DFT results

Within r²SCAN, BaSr2Au6 (space group P6/mmm, hexagonal) is found to have a CIELAB lightness of 74, a CIELAB a* of -8, a CIELAB yellow-blue coordinate b* of 10 and a C* value in CIELAB color space of 12.